First-principles data

defect chalcopyrite MnGa2S4; DFT (r2SCAN); unit cell volume: 306.2 Å³; number of atoms in the cell: 14; volume per atom: 21.87 Å³
tetragonal K4Na4SOSe2 (space group I4mm); hybrid DFT (HSE06); cell volume V: 621.0 Å³; number of atoms in the cell: 24
Ti3N2 (space group Fddd); DFT (r2SCAN); conventional cell volume: 900.8 Å³; number of atoms in the cell: 80; volume per atom: 11.26 Å³
monoclinic Bi17CmSb6Se36 (space group Pm); r²SCAN+rVV10; unit cell volume (60 atoms): 1754 Å³